Simulation summary

formula  space group  theory  remark  result
Rb3Ca2PbBr9  P-3m1, trigonal  r²SCAN+rVV10  -  unit-cell volume (Z = 1) 560.2 Å³
Cu4Si  I-42m  r2SCAN  -  unit-cell volume (10 atoms) 131.2 Å³; volume per atom 13.12 Å³
rock-salt MgS  Fm-3m  r2SCAN  -  unit-cell volume (Z = 4) 140.9 Å³
Fe9Ga2Ge3Te8  P3m1, trigonal  r2SCAN  -  unit-cell volume (Z = 1) 489.5 Å³
K2NiF4-type Rb2MnF4  -  MACE-MPA-0 (machine-learned potential)  not the ground state  unit-cell volume 267.2 Å³; number of formula units Z 2
In2Ga2Se3Te3  P2/m, monoclinic  r²SCAN+D3(BJ)  -  unit-cell volume 268.6 Å³; number of formula units Z 1; volume per atom 26.86 Å³
Cd4HgSeTe4  I-4m2, tetragonal  HSE06  -  unit-cell volume 679.9 Å³; number of formula units Z 2
Zn2HgS3  I2_12_12_1, orthorhombic  HSE06  -  unit-cell volume (Z = 4) 469.7 Å³; volume per atom 19.57 Å³